With r2SCAN, we obtain for YTi2CoIr in I4mm a Co–Ir nearest-neighbor distance of 2.38 angstrom, a Ti–Co nearest-neighbor distance of 2.43 angstrom and an Y–Ir nearest-neighbor distance of 3.15 angstrom.
With r2SCAN+SOC, we obtain for TiCuGe in P4/nmm, tetragonal a ΔH_f of -0.48 eV per atom.
Calculations on CoAs2Te2O10 in P-1, triclinic with r2SCAN+U yield a density of states effective mass for electrons of 1.1 m₀, an effective conduction band density of states (300 K) of 3e+19 cm⁻³, an energy separation to the next conduction band of the same spin of 0.01 eV, an effective mass of holes of 12 m₀, a hole DOS mass m_dh of 7.7 m₀ and a valence-band effective DOS at 300 K of 5.4e+20 cm⁻³.
With r2SCAN, we obtain for K2CaCd2O4 in C2/m, monoclinic a theoretical bandgap of 1.68 eV.